DFT results

r2SCAN+rVV10 run on tetraindium triselenide (Pnnm, #58) finished: volume of the unit cell = 775.6 Å³, number of atoms in the cell = 28, volume per atom = 27.70 Å³
r²SCAN run on TaW2C3 (P6_3/mmc, #194) finished: volume of the unit cell = 128.3 Å³, number of atoms in the cell = 12
GGA-PBEsol run on KHgTlCl6 (P312, #149) finished: volume of the unit cell (Z = 1) = 272.7 Å³
r²SCAN run on chalcopyrite manganese germanium diarsenide finished: volume of the unit cell (Z = 4) = 375.2 Å³
r²SCAN run on Mn3Co20B6 (Fm-3m, #225) finished: volume of the unit cell (116 atoms) = 1137 Å³
PET-OMat-S (machine-learned potential) run on VCr (Imma, #74) finished: volume of the unit cell = 99.06 Å³, number of formula units Z = 4
r²SCAN run on ScCu4Sn (F-43m) finished: volume of the unit cell (24 atoms) = 349.0 Å³, volume per atom = 14.54 Å³
r²SCAN run on Ag2SbPS4 (Cm, #8) finished: volume of the unit cell = 744.3 Å³, number of atoms in the cell = 32, volume per atom = 23.26 Å³